MgZn$_{2}$As$_{2}$O$_{8}$ [P2$_{1}$/c, #14], oxygen-site vacancy (VO), site 4e at 0.28 0.64 0.46 by hybrid DFT (HSE06) (remark: further charges may be stable) -> transition level above valence band (+2/0) 2.28 eV, transition level below conduction band (+2/0) 2.61 eV